Computed values

PBEsol+DMFT predicts that Co1 Cu1 Pd4 W2 [No. 123] has an electronic specific heat coefficient C_el/T of 35.896 mJ/(mol K²). r2SCAN predicts that Ca4MgZn [P4/mmm] has a ΔE_hull of 17 meV per atom, a cohesive energy of 2.02 eV per atom, a total DOS at the Fermi energy of 0.82 per eV per atom, an unenhanced Sommerfeld coefficient γ of 11.58 mJ/(mol K²) and a mass density of 2.11 g/cm^3. r2SCAN+rVV10 gives Bi2 Ca3 In3 Sn1 [No. 189] a ΔE_hull of 101 meV per atom, a cohesive energy of 3.11 eV per atom, a total DOS at the Fermi energy of 0.44 per eV per atom, an unenhanced Sommerfeld coefficient γ of 9.27 mJ/(mol K²), a mass density of 6.22 g/cm^3 and a heat of formation with spin-orbit effects included of -0.529 eV per atom. r2SCAN+U gives CoF2 [Pa-3] a C_V at 50 K of 9.6 J/(mol K), a C_V at 100 K of 29.1 J/(mol K), a C_V at 200 K of 54.0 J/(mol K), a C_V at 298 K of 63.9 J/(mol K), a C_V at 600 K of 71.7 J/(mol K) and a C_V at 1000 K of 73.8 J/(mol K). In experiments on CoF2 (P42/mnm), the heat capacity is 68.9 J/(mol K) (298 K). r2SCAN gives Rh2 Ru1 Ti3 [No. 123] a ΔE_hull of 26 meV per atom, a cohesive energy of 6.00 eV per atom, a total DOS at the Fermi energy of 0.92 per eV per atom, an unenhanced Sommerfeld coefficient γ of 13.02 mJ/(mol K²) and a mass density of 8.53 g/cm^3. r2SCAN+U+rVV10 gives Ag1 Ba1 Cl5 Cu1 [No. 15] a ΔE_hull of 64 meV per atom, a total DOS at the Fermi energy of 0.26 per eV per atom, an unenhanced Sommerfeld coefficient γ of 4.80 mJ/(mol K²) and a mass density of 3.91 g/cm^3. r2SCAN gives Ca1 Pt1 Y1 [No. 62] a ΔE_hull of 10 meV per atom, a cohesive energy of 4.88 eV per atom, a total DOS at the Fermi energy of 0.84 per eV per atom, an unenhanced Sommerfeld coefficient γ of 5.94 mJ/(mol K²), a mass density of 6.88 g/cm^3 and a heat of formation with spin-orbit effects included of -0.901 eV per atom. r2SCAN gives Au1 Sn1 [No. 11] a C_V at 50 K of 32.4 J/(mol K), a C_V at 100 K of 44.2 J/(mol K), a C_V at 200 K of 48.4 J/(mol K), a C_V at 298 K of 49.2 J/(mol K), a C_V at 600 K of 49.8 J/(mol K) and a C_V at 1000 K of 49.8 J/(mol K). In the lab, Au1 Sn1 (P63/mmc) shows a heat capacity of 12.06 cal/(mol K) (298.15 K). r2SCAN predicts that Co1 Mn2 [No. 12] has a ΔE_hull of 116 meV per atom, a cohesive energy of 3.84 eV per atom, a total DOS at the Fermi energy of 0.59 per eV per atom, an unenhanced Sommerfeld coefficient γ of 4.20 mJ/(mol K²) and a mass density of 7.44 g/cm^3. r2SCAN predicts that Al1 Pt4 Si3 Y2 [No. 115] has a ΔE_hull of 0.0 meV per atom, a cohesive energy of 6.06 eV per atom, a total DOS at the Fermi energy of 0.49 per eV per atom, an unenhanced Sommerfeld coefficient γ of 11.5 mJ/(mol K²), a mass density of 10.22 g/cm^3 and a heat of formation with spin-orbit effects included of -1.195 eV per atom. r2SCAN gives Y3Mg3PdAu2 [P-62m] a ΔE_hull of 1 meV per atom, a cohesive energy of 3.88 eV per atom, a total DOS at the Fermi energy of 0.81 per eV per atom, an unenhanced Sommerfeld coefficient γ of 17.10 mJ/(mol K²), a mass density of 6.94 g/cm^3 and a heat of formation with spin-orbit effects included of -0.743 eV per atom. r2SCAN gives Co3 Ge5 Tb2 [No. 72] a ΔE_hull of 0.0 meV per atom, a total DOS at the Fermi energy of 0.47 per eV per atom, an unenhanced Sommerfeld coefficient γ of 11.2 mJ/(mol K²), a mass density of 8.84 g/cm^3 and a total magnetic moment without the 4f contribution of 0.91 μB per formula unit. r2SCAN predicts that ordered W₀.₅Mo₀.₅B [No. 119] has a ΔE_hull of 0.0 meV per atom, a cohesive energy of 6.95 eV per atom, a total DOS at the Fermi energy of 0.31 per eV per atom, an unenhanced Sommerfeld coefficient γ of 1.44 mJ/(mol K²), a mass density of 12.13 g/cm^3 and a heat of formation with spin-orbit effects included of -0.445 eV per atom. r2SCAN gives Ga1 In8 Pd3 [No. 221] a ΔE_hull of 0.0 meV per atom, a cohesive energy of 3.24 eV per atom, a total DOS at the Fermi energy of 0.36 per eV per atom, an unenhanced Sommerfeld coefficient γ of 10.1 mJ/(mol K²) and a mass density of 8.11 g/cm^3. r2SCAN gives B2 Co1 Ir1 Y1 [No. 119] a ΔE_hull of 31 meV per atom, a cohesive energy of 6.32 eV per atom, a total DOS at the Fermi energy of 0.29 per eV per atom, an unenhanced Sommerfeld coefficient γ of 3.45 mJ/(mol K²), a mass density of 9.26 g/cm^3 and a heat of formation with spin-orbit effects included of -0.650 eV per atom. PBEsol+DMFT gives a (110) slab of Ru1 V1 (≈13-Å-thick layer) an electronic specific heat coefficient C_el/T of 8.944 mJ/(mol K²). PBEsol+DMFT predicts that Hf1 N1 S1 Ti1 [No. 160] has an electronic specific heat coefficient C_el/T of 7.620 mJ/(mol K²). r2SCAN gives Ga1 Ge1 La1 Rh2 [No. 107] a ΔE_hull of 0.0 meV per atom, a cohesive energy of 5.26 eV per atom, a total DOS at the Fermi energy of 0.51 per eV per atom, an unenhanced Sommerfeld coefficient γ of 6.05 mJ/(mol K²) and a mass density of 8.61 g/cm^3. r2SCAN gives Al1 Ga12 Zn6 [No. 148] a ΔE_hull of 81 meV per atom, a cohesive energy of 2.37 eV per atom, a total DOS at the Fermi energy of 0.32 per eV per atom, an unenhanced Sommerfeld coefficient γ of 14.1 mJ/(mol K²) and a mass density of 6.23 g/cm^3. r2SCAN gives In3 La2 Zn2 [No. 63] a ΔE_hull of 44 meV per atom, a cohesive energy of 3.11 eV per atom, a total DOS at the Fermi energy of 0.30 per eV per atom, an unenhanced Sommerfeld coefficient γ of 4.90 mJ/(mol K²) and a mass density of 6.96 g/cm^3. harmonic phonons (r2SCAN+U, with PBEsol+U's Born charges) predicts that Mn₃Cr₂Si₃O₁₂ garnet has a lattice vibrational entropy at 298 K from r²SCAN+U harmonic phonons of 316 J/(mol K), a C_V at 298 K (harmonic, r²SCAN+U) of 344 J/(mol K), a minimum phonon frequency over cell-doubling q-points calculated with r2SCAN+U (negative values indicate imaginary modes) of 75 cm^-1, a ratio of upper to lower edge of the lowest phonon band gap (r2SCAN+U, 1 if no gap) of 1.26, a max. phonon frequency at q = 0 (r2SCAN+U, without NAC) of 1013 cm^-1 and an imaginary soft-mode frequency from r2SCAN with a Hubbard U correction (most negative value, 0 if none) of 0 cm^-1. r2SCAN gives Mg1 Pd1 Pt1 Zn1 [No. 216] a ΔE_hull of 34 meV per atom, a cohesive energy of 3.96 eV per atom, a total DOS at the Fermi energy of 0.34 per eV per atom, an unenhanced Sommerfeld coefficient γ of 3.20 mJ/(mol K²), a mass density of 11.07 g/cm^3 and a heat of formation with spin-orbit effects included of -0.698 eV per atom. PBEsol+DMFT predicts that Rh1 Si1 Zr1 [No. 62] has an electronic specific heat coefficient C_el/T of 4.791 mJ/(mol K²). r2SCAN predicts that Hf1 Ni2 P4 Pd2 Zr2 [No. 6] has a ΔE_hull of 52 meV per atom, a cohesive energy of 5.50 eV per atom, a total DOS at the Fermi energy of 0.18 per eV per atom, an unenhanced Sommerfeld coefficient γ of 4.6 mJ/(mol K²), a mass density of 7.83 g/cm^3 and a heat of formation with spin-orbit effects included of -1.060 eV per atom.